Crystal & Space group & System & Theory & Calculated HOMO-LUMO gap [eV] \\
\hline
Pb2SSe & Pmmm, no. 47 & neutral Se on the Pb site (next to 6 Se), 24-site supercell & HSE06 & 0.000 \\
Ag2HgSnS2Te2 & Fmm2, no. 42 & Cd incorporated on the Ag sublattice, 1 out of 8 & r2SCAN & 0.000 \\